[r²SCAN] InGa4 (I4/mmm): NN Ga–Ga separation = 2.49 Å, first-neighbor distance r(In–Ga) = 3.25 Å
[r²SCAN] LaAl4Si3 (P-3m1): mass density = 3.10 g/cm3, decomposition energy (negative if stable) = 106 meV atom⁻¹, cohesive energy per atom = 4.22 eV atom⁻¹, DOS at EF = 0.21 per eV per atom
[r²SCAN] IrPd3Cu4 (P4/mmm): calculated bandgap = 0.00 eV
[HSE06] 4H-Ge: calculated minimum direct band gap = 0.535 eV
[r²SCAN] Cs3Al2H9 (P63/mmc): energy offset between the first and second valence bands = 0.00 eV
[r²SCAN] La2Pd2Sn (P4/mbm): volume = 24.8 Å3/atom
[r2SCAN+rVV10] La2InBi4 (P-4m2): N(EF) including spin-orbit coupling = 0.35 per eV per atom
[r²SCAN] monoclinic AgSbS2 (C2/c): electronic dielectric permittivity εel (r2SCAN meta-GGA) = 9.25